Computed values

According to r2SCAN, Sc₃Zn₄Ga₂ in C2/m, monoclinic has a volume of the unit cell of 309.8 Å³ and a number of formula units Z of 2.
According to SevenNet-0 (machine-learned potential), Cs2N3I in P4/mbm has a unit cell volume of 390.8 Å³ and a number of formula units Z of 2.
According to HSE06, YRhAuCd in Pmmm, orthorhombic has a cell volume V of 77.57 Å³ and a number of atoms in the cell of 4.
According to r²SCAN-L, Pb2SnS2Te in P-3m1 has a volume of the conventional unit cell (Z = 1) of 171.5 Å³.
According to HSE06+D3, KW2O4F5 in I-42m has a cell volume (Z = 4) of 730.1 Å³ and a volume per atom of 15.21 Å³.
According to PBE, HoHfTa₃C₅ in R3m, rhombohedral has a unit cell volume (hexagonal axes, 30 atoms) of 365.1 Å³.
According to r2SCAN, Sc₃In₃Sb₂S₄ in P1̄, triclinic has a cell volume of 294.2 Å³ and a number of atoms in the cell of 12.
At the r²SCAN+rVV10 level, TaWAs2 in P-6m2 shows a unit-cell volume of 66.32 Å³ and a number of formula units Z of 1.
According to r2SCAN, Nd3Si6N11 in P4bm has a unit cell volume of 494.0 Å³ and a number of formula units Z of 2.
At the r2SCAN level, LuCo₃ in R3̄m, rhombohedral shows a unit-cell volume (hexagonal axes) of 504.4 Å³ and a number of formula units Z of 9.
At the PBEsol level, full-Heusler YPd₂Pb shows a unit cell volume (16 atoms) of 312.0 Å³.
At the PET-OMAD-S+D3(BJ) (machine-learned potential) level, YCl₃ in C2/m, monoclinic shows a volume of the unit cell (Z = 4) of 450.9 Å³.
According to PET-OMat-S (machine-learned potential), TlMgBiBr6 in P312 has a cell volume of 336.6 Å³ and a number of formula units Z of 1.
According to PET-OMat-S (machine-learned potential), Mg₃Y₂Cu₂ in Cmmm, orthorhombic has a cell volume V (Z = 2) of 314.3 Å³ and a volume per atom of 22.45 Å³.
According to r2SCAN, NiB in Pnma, orthorhombic has a unit cell volume of 63.36 Å³ and a number of formula units Z of 4.
According to r2SCAN, L12 Au₃Ag in Pm3̄m, cubic has a unit cell volume of 69.80 Å³, a number of formula units Z of 1 and a volume per atom of 17.45 Å³.
At the MACE-MPA-0 (machine-learned potential) level, ordered GeS₀.₂Te₀.₈ in Imm2, orthorhombic shows a volume of the conventional unit cell (20 atoms) of 544.1 Å³.
According to r2SCAN, Rh₂AgH₂ in I4/mmm, tetragonal has a unit cell volume (Z = 2) of 99.70 Å³.
According to PET-MAD-S 1.6 (machine-learned potential), ordered Sn₀.₂Si₀.₈C in R3m, rhombohedral has a unit cell volume (hexagonal axes, 30 atoms) of 344.3 Å³.
According to PET-OMat-S (machine-learned potential), LaLuY₂O₆ in Cm, monoclinic has a unit cell volume (Z = 2) of 286.2 Å³ and a volume per atom of 14.31 Å³.
At the r²SCANh+SOC level, FrBiF₆ in R3̄, rhombohedral shows a volume of the unit cell (hexagonal axes) of 469.0 Å³, a number of atoms in the cell of 24 and a volume per atom of 19.54 Å³.
At the HSE06 level, Ta₆PdRhPt₄ in I4/mmm, tetragonal shows a unit cell volume of 382.1 Å³ and a number of atoms in the cell of 24.
According to SevenNet-0 (machine-learned potential), VNi in Cmmm, orthorhombic has a unit cell volume (Z = 2) of 47.24 Å³.
At the LDA level, Sr₂Au₂Sb in P4/mbm, tetragonal shows a unit cell volume of 261.1 Å³ and a number of formula units Z of 2.
At the SevenNet-0 (machine-learned potential) level, NiAsSe in Pmn2₁, orthorhombic shows a volume of the unit cell (6 atoms) of 104.3 Å³.
According to r2SCAN, Ni₄Zn₃Ge in Im3̄m, cubic has a unit cell volume (16 atoms) of 187.0 Å³.
At the r²SCAN+rVV10 level, Ca₃TeO₆ in P2₁/c, monoclinic shows a unit cell volume of 256.2 Å³ and a number of atoms in the cell of 20.
At the r2SCAN level, RuPd2Pt in P4mm shows a unit cell volume of 58.48 Å³ and a number of atoms in the cell of 4.
According to PET-OMat-S (machine-learned potential), TiCu₅Sb in P4/mmm, tetragonal has a conventional cell volume of 107.4 Å³ and a number of atoms in the cell of 7.
According to SOGGA, Na₅AuBr₄ in C2/m, monoclinic has a volume of the conventional unit cell of 516.9 Å³, a number of atoms in the cell of 20 and a volume per atom of 25.84 Å³.
At the PBEsol level, SrNb2O6 in C2/m shows a conventional cell volume of 262.0 Å³ and a number of formula units Z of 2.
According to PBEsol, Co₂Ni₂PtCuAl₆ in Pmm2, orthorhombic has a conventional cell volume (Z = 1) of 146.9 Å³.